Simulation summary

Ca2RuAgO6 (R3) was studied in PBEsol, where its magnetic moment equals 1.0 μB per formula unit.
Gd4Fe3B6 (R-3m) was studied in PBE+U (remark: another spin order may be lower), where its magnetic moment equals 25.83 μB per formula unit.
Cu2MnTi3S8 (R-3m) was studied in r2SCAN, where its magnetic moment per formula unit equals 4.87 μB.
CoCuAl (P4/nmm) was studied in LDA (VWN) (remark: another spin order may be lower), where its magnetic moment per formula unit equals 1.23 μB.
CoAgCu4 (Pm) was studied in PBEsol (remark: another spin order may be lower), where its total magnetic moment per formula unit equals 1.34 μB.
La3Ag2Zn2Si4 (Immm) was studied in r2SCAN, where its net magnetic moment equals 0.00 μB/formula unit.
Within HSE06, GeBO3 (R-3) is found to have a net moment of 0.00 μB/formula unit.
Hf6Pb2Si (P-62m) was studied in r2SCAN, where its net magnetic moment equals 0.00 μB per formula unit.
Within r²SCAN+U, CoPdF4 (P21/c) is found to have a net magnetic moment of 0.00 μB per formula unit.
Within PBEsol, delta-tungsten mononitride (P-6m2) is found to have a total magnetic moment of 0.00 μB per formula unit.
CaCo2Ge2 (I4/mmm) was studied in r2SCAN, where its total magnetic moment equals 0.00 μB/formula unit.
Within r²SCAN+rVV10, zinc antimony nitride (Imm2) is found to have a total magnetic moment per formula unit of 0.00 μB.
Cu2ZnSiO4 (P-3m1) was studied in PBE, where its magnetic moment equals 0.31 μB per formula unit.
Cs2P4Se11 (C2) was studied in r²SCAN+rVV10, where its magnetic moment equals 0.00 μB per formula unit.
RhSnF6 (P-1) was studied in r2SCAN, where its net magnetic moment equals 1.00 μB per formula unit.
Cs3FeWO5 (Cmc21) was studied in r²SCAN+U, where its magnetic moment equals 0.00 μB/formula unit.
Within HSEsol, SrTh3CN3 (Pm-3m) is found to have a net moment m per formula unit of 0.00 μ_B.
Within r2SCAN, Ti2GeSi3 (C2221) is found to have a magnetic moment of 0.00 μB/formula unit.
Eu2In6Cd (P-3m1) was studied in r2SCAN (remark: another spin order may be lower), where its magnetic moment equals 14.32 μB/formula unit.
RaRh2 (P4332) was studied in r2SCAN, where its net magnetic moment equals 0.00 μB/formula unit.
Within r2SCAN, gadolinium pyrosilicate (C2/m) is found to have a magnetic moment of 0.00 μB per formula unit.
Sn2WO5 (C2/m) was studied in HSE06, where its magnetic moment per formula unit equals 0.00 μB.
Y5CoTe2 (Pnma) was studied in r²SCAN+rVV10, where its net magnetic moment equals 0.00 μB per formula unit.
GeSeS (Cc) was studied in r2SCAN, where its total magnetic moment equals 0.00 μB per formula unit.
Fe2CoNi (P2/m) was studied in LDA, where its magnetic moment per formula unit equals 7.14 μB.
Ni2Al2Si (P3m1) was studied in PBEsol, where its net moment per formula unit equals 0.00 μB.
Bi2OS2 (P4/nmm) was studied in r²SCAN+rVV10, where its magnetic moment per formula unit equals 0.00 μB.
zinc molybdate (P63mc) was studied in r2SCAN, where its total spin moment equals 0.00 μB/formula unit.
Within BLYP, La2Co4Bi3As (Amm2) (remark: another spin order may be lower) is found to have a net moment per formula unit of 3.66 μB.
Within PBE, Sc2RuAl (P4/mmm) is found to have a net magnetic moment of 0.00 μB/formula unit.
TiTaSe4 (P2/m) was studied in optB86b-vdW, where its magnetic moment equals 0.00 μB per formula unit.
GdCu6O8I (Fm-3m) was studied in r2SCAN, where its magnetic moment equals 3.00 μB/formula unit.